First-principles data

| crystal | theory | remark | result |
|---|---|---|---|
| P6/mmm SrPd5(10-10) on R-3m KLuS2(10-14) | r²SCAN+rVV10 | this method failed a lab check: work of separation | work of separation 1.27 J/m² |
| Ir(001) on V-ended VB2(0001) (aluminium diboride structure) | r²SCAN+rVV10 | - | work of separation 7.18 J/m²; work of adhesion (at most twice the metal's surface energy) 7.11 J/m²; contact angle 0 degrees; spacing 2.00 Å |
| niobium arsenide (101)/ε-GaSe(0001) junction | r²SCAN+rVV10 | this method failed a lab check: work of separation | work of separation 0.410 J/m² |
| palladium(110)/MnIr(112) junction | r²SCAN+rVV10 | - | work of separation 5.27 J/m²; shortest distance across 2.66 Å; contact potential 0.658 eV |
| zinc telluride (110)/cubic gallium nitride (110) junction | r²SCAN+rVV10 | - | work of separation 1.08 J/m²; shortest distance across 2.01 Å; interface dipole 0.0670 eV |
| P-3m1 ZrS2(0001) on Pnma SrCaGe(001) | r²SCAN+rVV10 | - | work of separation 1.11 J/m²; shortest distance across 2.81 Å; interface dipole 3.01 eV |
| thallium tetrafluoroaluminate (001)/cubic carbon(100) junction | r²SCAN+rVV10 | - | work of separation 0.31 J/m²; shortest distance across 3.05 Å; interface dipole -0.61 eV |
| Pnma Fe3C(010) on P42/mnm GeO2(101) | r²SCAN+rVV10 | this method failed a lab check: work of separation | work of separation 3.13 J/m² |
| hafnium(0001)–Fe2P-type palladium silicide (112̄1) interface | r²SCAN+rVV10 | this method failed its lab check | work of separation 4.05 J/m²; work of adhesion (at most twice the metal's surface energy) 4.05 J/m²; contact angle 30 degrees |
| barium zirconate (110)/rubidium hexachlorostannate (110) junction | r²SCAN+rVV10 | - | work of separation 0.30 J/m²; shortest distance across 2.79 Å; interface dipole 0.17 eV |
| F-43m CdSe(110) on P42/nmc ZrO2(100) | r²SCAN+rVV10 | - | work of separation 0.70 J/m²; shortest distance across 2.25 Å; interface dipole 1.55 eV |
| hafnium diboride (0001)/LaRu₂(111) junction | r²SCAN+rVV10 | - | work of separation 4.92 J/m²; shortest distance across 2.26 Å; contact potential 3.43 eV |